Computed values

Sc2Rh5CuSi2 (P4/mbm) / DFT (r2SCAN) / ħω_p (intraband, unscreened): 3.10 eV / minimum principal-axis bare plasma energy ħω_p,min: 2.40 eV / energy of the lowest plasmon mode: 19.07 eV / Q_LSP (−ε′/ε″) at 633 nm: 0.15 / solar absorptance of an opaque sample: 43 % / visible light transmittance of a 10 nm film: 23 %
Ag2MgSe4Sn (P-42m, no. 111), uniaxial strain ε = +1.5% along [001] / DFT (r2SCAN) / lowest optical phonon frequency at Γ (imaginary shown as negative): 15.41 cm⁻¹
Cl4Cs2Hg (Pnma, no. 62) / r2SCAN+D4 / polycrystalline shear modulus G: 3.78 GPa / isotropic Young's modulus: 10.2 GPa / isotropic Poisson's ratio: 0.350 / C11: 34.3 GPa / C12: 8.2 GPa / C13: 6.9 GPa
MgO4W (P2/c, no. 13) / DFT (r2SCAN) / mean vibrational wavenumber of the Mg sublattice: 321 cm⁻¹ / mean vibrational wavenumber of the W sublattice: 199 cm⁻¹ / mean vibrational wavenumber of the O sublattice: 480 cm⁻¹
FeHf4Ru3 (Pmmm, no. 47) / DFT (r2SCAN) / electronic DOS at the Fermi energy: 0.22 per eV per atom
(10-10)-oriented GaMg2Zn3 surface (P6_3/mmc, no. 194) / DFT (r2SCAN) / workfunction: 3.9 eV
As4Ca3Cu2Zn2 (P-3m1, no. 164) / r2SCAN shifted to the HSE06 gap / static refractive index n(0): 3.28 / high-frequency relative permittivity: 10.7 / optical constant n at 589 nm: 3.94 / long-wavelength Δn: 0.210 / optical birefringence at 589 nm: 0.306 / direct optical absorption onset E_onset at 1 μm⁻¹: 1.74 eV
Al7GaO12 (R-3, no. 148), substitutional Cl impurity at the O site (Cl_O), 18f site at (0.0, 0.16, 0.25) / r2SCAN with HSE06 band edges / number of unpaired electrons (q = +1): 0.00 / number of unpaired electrons (q = 0): 1 / number of unpaired electrons (q = -1): 0.00